Simulation summary

hafnium niobium nitride Hf<sub>4</sub>NbN<sub>4</sub> (I4/m)
functional: r2SCAN
E<sub>form</sub>: -1.66 eV atom⁻¹

RuB<sub>2</sub>(110) (Pmmn)/SiGe(110) (F-43m) stack
functional: r2SCAN+rVV10 with HSE06 band edges
remark: this method failed a lab check: a barrier's change between two metals on one substrate
n-type Schottky barrier: 0.54 eV
p-type Schottky barrier: 0.47 eV

La2PdSn2 (C2/m)
functional: r2SCAN
volume per atom: 27.8 Å3/atom

C10H8Br2CuI2N2 (C2/c)
functional: r2SCAN+rVV10
net magnetic moment μ: 0.00 Bohr magnetons per atom

MgSi<sub>16</sub>O<sub>32</sub> (P2/m)
functional: r2SCAN
average QTAIM charge of Mg: 0.21 e
average QTAIM charge of Si: 3.37 e
average QTAIM charge of O: -1.69 e

potassium manganese chromium oxide K<sub>3</sub>MnCrO<sub>8</sub> (R3m)
functional: r2SCAN
r2SCAN band gap before spin-orbit correction: 1.07 eV

La-Au-Al compound LaAu<sub>2</sub>Al (R-3m)
functional: rSCAN
N(E) within ~0.2 eV of E<sub>F</sub>: 0.718 states/eV per atom
mean Fermi velocity ⟨v<sub>F</sub>⟩: 4.928 10⁵ m/s

W-Mo compound WMo (Fd-3m), (100) surface, terminated by WMo over WMo
functional: r2SCAN
WF: 3.94 eV

AlPO4 (P21)
functional: r2SCAN
46 component of the elastic stiffness tensor in Voigt notation: 2.2 GPa

LaIrGe2Si (I4mm), (100) surface, 8.8 Å film
functional: HSE06
WF: 4.25 eV

NbRh6Ga5 (Immm)
functional: r2SCAN
volume per atom: 14.0 Å3/atom

Ge<sub>2</sub>SeS (P2<sub>1</sub>/m), (301) surface
functional: r2SCAN+rVV10
γ<sub>surf</sub>: 0.33 J/m^2

thallium manganese indium iodide TlMnInI<sub>4</sub> (P2<sub>1</sub>/m)
functional: HSE06
theoretical minimum vertical gap between the valence and conduction bands: 3.10 eV
theoretical band gap with SOC: 2.82 eV

Sr-Ca-Ag compound SrCa<sub>12</sub>Ag<sub>6</sub> (Im-3)
functional: r2SCAN
average Bader volume per Sr atom: 98.9 Å3
average Bader volume per Ca atom: 21.9 Å3
average Bader volume per Ag atom: 47.7 Å3

Ti-Mn-Cu-Ga compound TiMnCu<sub>4</sub>Ga<sub>2</sub> (P4/mmm)
functional: r2SCAN
11 component of the elastic stiffness tensor in Voigt notation: 245 GPa
12 component of the elastic stiffness tensor in Voigt notation: 44.8 GPa
13 component of the elastic stiffness tensor in Voigt notation: 127 GPa
33 component of the elastic stiffness tensor in Voigt notation: 162 GPa
44 component of the elastic stiffness tensor in Voigt notation: 92.5 GPa
66 component of the elastic stiffness tensor in Voigt notation: 9.7 GPa

thallium plutonium titanium telluride Tl<sub>3</sub>Pu<sub>2</sub>TiTe<sub>6</sub> (C2/m)
functional: r2SCAN+rVV10
electric field gradient V<sub>zz</sub> at Ti: 5.95 ×10²¹ V/m²
Ti quadrupolar asymmetry parameter η<sub>Q</sub>: 0.41
Ti quadrupolar coupling constant C<sub>Q</sub> (absolute value): 35.5 MHz
maximum titanium nuclear quadrupole resonance (NQR) frequency: 7.48 MHz

CsK2PdF5 (P4/mbm)
functional: r2SCAN
NN Pd–F separation: 1.96 Å
NN K–F separation: 2.62 Å
NN Cs–F separation: 3.11 Å

Heusler SmAu₂In
functional: r2SCAN
N(E<sub>F</sub>): 0.37 per eV per atom

SC16 GaAs
functional: r2SCAN
Ga 4s partial density of states at the Fermi level per eV per Ga atom: 0.00
Ga 4p partial density of states at the Fermi level per eV per Ga atom: 0.001
As 4s partial density of states at the Fermi level per eV per As atom: 0.00
As 4p partial density of states at the Fermi level per eV per As atom: 0.003

ScRuIrGa (Pmmm)
functional: r2SCAN
electric field gradient V<sub>zz</sub> at Sc: -0.43 ×10²¹ V/m²
Sc quadrupolar asymmetry parameter η<sub>Q</sub>: 0.95
Sc quadrupolar coupling constant C<sub>Q</sub> (absolute value): 2.28 MHz
maximum scandium nuclear quadrupole resonance (NQR) frequency: 0.441 MHz
electric field gradient V<sub>zz</sub> at Ru: 4.14 ×10²¹ V/m²
Ru quadrupolar asymmetry parameter η<sub>Q</sub>: 0.85

TiO<sub>2</sub>(101) (I4<sub>1</sub>/amd)/Na<sub>2</sub>Te(110) (Fm-3m) junction
functional: r2SCAN+rVV10
separation work: 0.677 J/m^2
minimum distance across the interface d<sub>min</sub>: 2.23 Å
interfacial dipole: 0.556 eV

cobalt nickel palladium nitride CoNi<sub>2</sub>PdN (P4/mmm)
functional: r2SCAN
ε<sub>2</sub> at 3 eV excluding the intraband (Drude) term: 10
ε<sub>2</sub> at 5 eV excluding the intraband (Drude) term: 8.4

iron bromide FeBr<sub>2</sub> (Pnma)
functional: r2SCAN+U+rVV10
lowest energy among non-FM spin configurations, referenced to FM: -21 meV per magnetic atom

CaLaAgFeO<sub>6</sub> (Pc)
functional: r2SCAN+U
per-atom electron population of the occupied Fe(3d) states: 5.7
centre of gravity of the occupied Fe 3d states with respect to the top of the valence band: -5.20 eV
per-atom electron population of the occupied O(2p) states: 5.0
centre of gravity of the occupied O 2p states with respect to the top of the valence band: -2.09 eV